Simulation summary

At the PET-OMat-S (machine-learned potential) level, rock-salt vanadium carbide (+1.12% shear strain between [110] and [001]) shows a lowest optical phonon frequency at Γ (imaginary shown as negative) of 559.1 cm-1. At the r²SCAN+U level, Bi₂CoTiO₆ (#14) shows an average Bi Bader charge of 1.98 e, an average Co Bader charge of 1.41 e, an average Ti Bader charge of 2.35 e and an average O Bader charge of -1.29 e. According to r²SCAN shifted to the HSE06 gap, Li₃As₁₁ (#8) has a calculated onset–gap separation (E_onset − E_gap) of 0.72 eV, a threshold energy for direct absorption of 10 per micrometer of 2.49 eV, an α_dir(589 nm) of 3.4 per μm and an ideal solar conversion efficiency of a 0.5 micron thick PV cell without phonon-assisted absorption of 13.9 %. According to DFT (r2SCAN), BiNiSe (#31) has a C11 of 131 GPa, a C12 of 60.1 GPa, a C13 of 45.5 GPa, a C22 of 133 GPa, a C23 of 59.8 GPa and a C33 of 142 GPa. At the r²SCAN+rVV10 level, SrLaAgSe₃ (#62) shows an EFG tensor eigenvalue Vzz for Ag of 1.64 ×10²¹ V/m², an asymmetry parameter η of the Ag EFG tensor of 0.72, an EFG tensor eigenvalue Vzz for Sr of 3.89 ×10²¹ V/m², an asymmetry parameter η of the Sr EFG tensor of 0.65, a magnitude of e²qQ/h at the Sr site of 28.7 MHz and a max. NQR freq. (Sr) of 4.61 MHz. At the DFT (r2SCAN) level, CaTiPt (#129) shows a DOS at the Fermi level (SOC included) of 0.89 per eV per atom and a cohesive energy Ec including the spin-orbit interaction of 4.75 eV/atom. According to r²SCAN+rVV10 with HSE06 band edges, R-3m LaCuO2(01-12) on P4mm BaTiO3(100) has a valence-band edge of LaCuO₂ above that of BaTiO₃ of 1.41 eV and a conduction-band edge of LaCuO₂ above that of BaTiO₃ of 1.94 eV. According to DFT (r2SCAN), the (110) facet of magnesium aluminate (#122) has a surface formation energy of 1.5 J/m2. As measured, MgAl2O4 (spinel, Fd-3m) has a mean surface energy of 1.8 J/m² (surface enthalpy, derived indirectly, oxide melt solution calorimetry).